| formula | method | remark | Cahill-Pohl minimum thermal conductivity at 300 K [W/(m K)] | Cahill-Pohl minimum thermal conductivity at high temperature [W/(m K)] | longitudinal speed of sound [km/s] | transverse speed of sound [km/s] |
|---|---|---|---|---|---|---|
| 67Ta$_{2}$O$_{5}$·33La$_{2}$O$_{3}$ glass | r²SCAN+rVV10 | a learned potential made the glass | 0.70 | 0.75 | 3.96 | 2.04 |